First-principles data

- rhombohedral ZnK₄P₂ [R3̄m, no. 166]: PBE0@PBE theoretical smallest valence-to-conduction band gap at the same k-point 2.428 eV
- cubic zinc molybdenum oxide [Fd3̄m, no. 227]: a learned potential, quasi-harmonic to first order, on a structure that the potential relaxed and DFT didn't linear thermal expansion coefficient αc at 300 K calculated with a machine learning interatomic potential -1.5 ×10⁻⁶ K⁻¹
- 6H-carborundum: PET-OMAD-S (machine-learned potential) lowest optical phonon frequency at Γ (imaginary shown as negative) 137.1 cm⁻¹
- monoclinic V₂FeS₄ [C2/m, no. 12]: DFT-PBEsol volume 13.7 Å³ per atom
- monoclinic Sc₂CaS₄ [P2₁/m, no. 11], temperature: 300: Boltzmann equation in r2SCAN direction-averaged lattice contribution to the thermal conductivity at 300 K from Boltzmann transport theory at the r2SCAN level 4.75 W/m-K, smallest principal value of the lattice thermal conductivity tensor at 300 K calculated with the r²SCAN functional 2.32 W/m-K, κph anisotropy (most conductive over least conductive direction) at T = 300 K in r2SCAN 3.4, mean relative phonon linewidth at 300 K (r2SCAN) 1.2 %, off-diagonal fraction κOD/κL at 300 K (BTE, r2SCAN) 5 %
- rhombohedral lithium pentaferrite [R3̄m, no. 166]: r2SCAN+U magnetic moment per atom 0.36 Bohr magnetons per atom; vs expt.: Li0.5Fe2.5O4 (alloy, spinel): saturation moment per atom = 0.371 μB
- Ca2InS2I3 [C2/m]: DFT-r2SCAN density 3.63 g/cm³, formation energy ΔEcp relative to the most competing phases 53 meV/atom, cohesive energy 3.57 eV atom⁻¹
- triclinic SbB₂O₄F [P1, no. 1]: r2SCANh ΔHf -2.24 eV atom⁻¹
- rhombohedral TlNaCl₂ [R3̄m, no. 166]: DD-RSH-CAM with spin-orbit coupling theoretical DD-RSH-CAM minimum direct gap minus fundamental gap 0.81 eV
- tetragonal IrNiFe₂ [P4/mmm, no. 123]: DFT-r2SCAN (remark: the magnetic order is undecided) magnetic moment per atom 1.96 Bohr magnetons per atom
- rhombohedral Ag₂K₃Rb₃O₂ [R3̄m, no. 166]: r2SCAN+rVV10 magnetic moment per atom 0.00 Bohr magnetons per atom
- SnBr2F2 [I4/mmm]: rev-vdW-DF2 magnetic moment per atom 0.00 Bohr magnetons per atom
- trigonal Ag₆ClF₂ [P3̄m1, no. 164]: r2SCAN+rVV10 minimum plasma energy over polarizations 2.06 eV, total solar absorptance of a smooth, flat surface 50 %, plasmonic FOM (−Re ε/Im ε) at 633 nm 0.00, reflectance (633 nm) 46 %
- B1 calcium monosulfide, +2.4% [001] uniaxial strain, lateral dimensions fixed: GW (G₀W₀@PBE) theoretical smallest valence-to-conduction band gap at the same k-point 4.987 eV; vs expt.: unstrained CaS (NaCl structure, Fm-3m): smallest direct gap = 5.34 eV (2 K, at X)
- monoclinic Ga₅Co₂Ge [C2/m, no. 12]: DFT-r2SCAN volume 15.4 Å³ per atom
- trigonal zinc(II) fluoride [P3̄m1, no. 164]: DFT-HSE06 theoretical band gap 6.51 eV; vs expt.: ZnF2 (P42/mnm): band gap = 7.0 eV